{"formula": "Cd4SeS3", "sg": "I-42m", "case": "point defect Cl_S", "xc": "a hydrogen-like model (on r2SCAN's band mass)", "remark": "a hydrogen-like estimate", "dopant donor level below the CBM [eV]": 0.02, "energy separation between the deepest defect level and the nearest band edge [eV]": 0.02}